Simulation summary

Q: What does r2SCAN+rVV10 give for Cs8At3Cl4 (C2/m)?
A: The states at the Fermi level per eV per atom of its element (At 6p) is 0.008 and the states at the Fermi level per eV per atom of its element (Cl 3p) is 0.004.

Task: estimate the DFT (r2SCAN) result for Ca4Au3As (calcium gold arsenide) (I4/mmm).
Answer: states at the Fermi level per eV per atom of its element (Ca 3d) 0.44, states at the Fermi level per eV per atom of its element (Au 5d) 0.038, states at the Fermi level per eV per atom of its element (As 4s) 0.021 and states at the Fermi level per eV per atom of its element (As 4p) 0.19

Task: estimate the DFT (r2SCAN) result for Fe4Co8GaSi3 (iron cobalt gallium silicide) (R-3m).
Answer: states at the Fermi level per eV per atom of its element (Fe 3d) 0.060, states at the Fermi level per eV per atom of its element (Co 3d) 0.11, states at the Fermi level per eV per atom of its element (Ga 4s) 0.032, states at the Fermi level per eV per atom of its element (Ga 4p) 0.19 and states at the Fermi level per eV per atom of its element (Si 3p) 0.19

Q: What does DFT (r2SCAN) give for ordered CaMgGe0.5Si0.5 (P-6m2)?
A: The states at the Fermi level per eV per atom of its element (Ca 3d) is 0.14, the states at the Fermi level per eV per atom of its element (Ge 4s) is 0.005, the states at the Fermi level per eV per atom of its element (Ge 4p) is 0.084 and the states at the Fermi level per eV per atom of its element (Si 3p) is 0.085.

Q: What does DFT (r2SCAN) give for the Ba-Au-In compound BaAu3In3 (Pmmn)?
A: The states at the Fermi level per eV per atom of its element (Ba 5d) is 0.43, the states at the Fermi level per eV per atom of its element (Au 5d) is 0.077, the states at the Fermi level per eV per atom of its element (In 5s) is 0.088 and the states at the Fermi level per eV per atom of its element (In 5p) is 0.45.

Task: estimate the DFT (r2SCAN) result for the Ba-Zn-In-Sn compound BaZnIn2Sn (I4mm).
Answer: states at the Fermi level per eV per atom of its element (Ba 5d) 0.19, states at the Fermi level per eV per atom of its element (Zn 3d) 0.004, states at the Fermi level per eV per atom of its element (In 5s) 0.059, states at the Fermi level per eV per atom of its element (In 5p) 0.21, states at the Fermi level per eV per atom of its element (Sn 5s) 0.009 and states at the Fermi level per eV per atom of its element (Sn 5p) 0.22

Q: What does DFT (r2SCAN) give for the Ti-Nb-Ga compound Ti2NbGa2 (P4/mbm)?
A: The states at the Fermi level per eV per atom of its element (Ti 3d) is 1.30, the states at the Fermi level per eV per atom of its element (Nb 4d) is 1.31, the states at the Fermi level per eV per atom of its element (Ga 4s) is 0.004 and the states at the Fermi level per eV per atom of its element (Ga 4p) is 0.19.

Task: estimate the DFT (r2SCAN) result for La2ScZnO (lanthanum scandium zinc oxide) (P4/mmm).
Answer: states at the Fermi level per eV per atom of its element (La 5d) 1.08, states at the Fermi level per eV per atom of its element (La 4f) 0.13, states at the Fermi level per eV per atom of its element (Sc 3d) 1.20, states at the Fermi level per eV per atom of its element (Zn 3d) 0.017 and states at the Fermi level per eV per atom of its element (O 2p) 0.023

Task: estimate the DFT (r2SCAN) result for the La-Ag-Ga compound LaAg7Ga5 (Imm2).
Answer: states at the Fermi level per eV per atom of its element (La 5d) 0.86, states at the Fermi level per eV per atom of its element (La 4f) 0.089, states at the Fermi level per eV per atom of its element (Ag 4d) 0.047, states at the Fermi level per eV per atom of its element (Ga 4s) 0.065 and states at the Fermi level per eV per atom of its element (Ga 4p) 0.28

Task: estimate the DFT (r2SCAN) result for the Sr-Cu-Zn-Al compound Sr2Cu3ZnAl4 (P-4m2).
Answer: states at the Fermi level per eV per atom of its element (Sr 4d) 0.60, states at the Fermi level per eV per atom of its element (Cu 3d) 0.10, states at the Fermi level per eV per atom of its element (Zn 3d) 0.016 and states at the Fermi level per eV per atom of its element (Al 3p) 0.61

Q: What does DFT (r2SCAN) give for body-centered cubic aluminum?
A: The states at the Fermi level per eV per atom of its element (Al 3p) is 0.24.

Q: What does DFT (r2SCAN) give for LaTiN2 (lanthanum titanium nitride) (Pmmn)?
A: The states at the Fermi level per eV per atom of its element (La 5d) is 0.56, the states at the Fermi level per eV per atom of its element (La 4f) is 0.11, the states at the Fermi level per eV per atom of its element (Ti 3d) is 0.67 and the states at the Fermi level per eV per atom of its element (N 2p) is 0.083.

Q: What does DFT (r2SCAN) give for the Hf-Rh-Sn compound HfRhSn (P-62c)?
A: The states at the Fermi level per eV per atom of its element (Hf 5d) is 0.52, the states at the Fermi level per eV per atom of its element (Rh 4d) is 0.30, the states at the Fermi level per eV per atom of its element (Sn 5s) is 0.026 and the states at the Fermi level per eV per atom of its element (Sn 5p) is 0.17.

Q: What does DFT (r2SCAN) give for Cu6NiGeS8 (F-43m)?
A: The states at the Fermi level per eV per atom of its element (Cu 3d) is 0.63, the states at the Fermi level per eV per atom of its element (Ni 3d) is 1.30, the states at the Fermi level per eV per atom of its element (Ge 4s) is 0.008, the states at the Fermi level per eV per atom of its element (Ge 4p) is 0.030 and the states at the Fermi level per eV per atom of its element (S 3p) is 0.70.

Q: What does r2SCAN+U give for Ca3YTi4O12 (calcium yttrium titanium oxide) (Pm)?
A: The states at the Fermi level per eV per atom of its element (Ca 3d) is 0.014, the states at the Fermi level per eV per atom of its element (Y 4d) is 0.022, the states at the Fermi level per eV per atom of its element (Ti 3d) is 0.70 and the states at the Fermi level per eV per atom of its element (O 2p) is 0.022.

Task: estimate the r2SCAN+U+rVV10 result for Cs2NaNiCl6 (P-3m1).
Answer: states at the Fermi level per eV per atom of its element (Ni 3d) 0.45 and states at the Fermi level per eV per atom of its element (Cl 3p) 0.41